Simulation summary

With r²SCAN, we obtain for PrN₂ (C2/c) (remark: 4f moments left out) a magnetic moment per formula unit of 0.00 μB. Calculations on Sr₂OF₂ (P3m1) with r²SCAN yield a total magnetic moment of 0.00 μB per formula unit. Calculations on zeta-V2O5 (C2/m) with r2SCAN+U yield a net magnetic moment of 0.00 μB/formula unit. With r²SCAN, we obtain for CsKTa2S6 (P1) a total magnetic moment of 0.00 μB/formula unit. Calculations on MgCdSe₂ (P4̄m2) with r2SCAN+rVV10 yield a net moment of 0.00 μB/formula unit. Calculations on MgRhIr₂ (Imm2) with r²SCAN yield a total magnetic moment of 0.00 μB/formula unit. Calculations on PdCo₂Ni (Pmm2) with PBE (remark: another spin order may be lower) yield a total magnetic moment of 4.62 μB per formula unit. Calculations on CaCu₃Al₂Ta₂O₁₂ (Pn3̄) with r²SCAN yield a total magnetic moment of 0.00 μB/formula unit. Calculations on Ta₂V₂C₃ (R3̄m) with r²SCAN yield a net magnetic moment of 0.00 μB/formula unit. Calculations on DyCu₃Mn₄O₁₂ (Im3̄) with r²SCAN (remark: 4f moments left out) yield a total spin moment of 10.0 μB/formula unit. Calculations on LiAgCr₂O₄ (P3̄m1) with r2SCAN+U yield a total magnetic moment per formula unit of 0.00 μB. Calculations on CoPd (C2/m) with BLYP (remark: another spin order may be lower) yield a net magnetic moment of 2.16 μB per formula unit.